Simulation summary

Within r²SCAN, the Y-Mg-Cu compound YMg2Cu3 (P6_3/mmc) is found to have a permittivity at 633 nm (ε1) of -13 and a permittivity at 633 nm (ε2) of 10.
An interstitial hydrogen atom (H_i) in Ga2GeO5 (Cmcm) was studied in DD-RSH-CAM, where its transition level above valence band (+1/-1) equals 5.62 eV and its transition level below conduction band (+1/-1) equals 0.49 eV.
Within r²SCAN, the Nb-W-Cr compound Nb2WCr (P4/mmm) is found to have a field gradient Vzz (Nb) of -2.70 ×10²¹ V/m², a field gradient's asymmetry (Nb) of 0.77, a quadrupole coupling size (Nb) of 20.9 MHz, a highest NQR line (Nb) of 3.30 MHz, a field gradient Vzz (W) of -5.57 ×10²¹ V/m² and a field gradient's asymmetry (W) of 0.00.
TiVO4 (titanium vanadium oxide) (P2_1) was studied in r²SCAN+U, where its bulk modulus equals 218 GPa.
Within PET-OMAD-S+D3(BJ) (machine-learned potential), InSb3STe5 (Cm) is found to have a volume of 28 Å³/atom.
the Mg-Cu-Zn compound MgCu3Zn3 (P6_3/m) was studied in r²SCAN, where its unscreened plasma energy of free electrons equals 7.24 eV, its least unscreened plasma energy over polarisations equals 6.69 eV, its lowest plasmon equals 12.24 eV, its plasmonic quality −ε1/ε2 at 633 nm equals 2.1, its sunlight absorbed by an opaque piece equals 23 % and its daylight through a 10 nm film equals 43 %.
Ti6MoNi5 (Immm) was studied in r²SCAN, where its states at the Fermi level per eV per atom of its element (Ti 3d) equals 1.29, its states at the Fermi level per eV per atom of its element (Mo 4d) equals 0.33 and its states at the Fermi level per eV per atom of its element (Ni 3d) equals 0.69.
The neutral nitrogen vacancy (V_N) in Hf4TiN4 (hafnium titanium nitride) (I4/m) (in the nitrogen-rich limit) was studied in r²SCAN, where its formation energy equals 3.8 eV.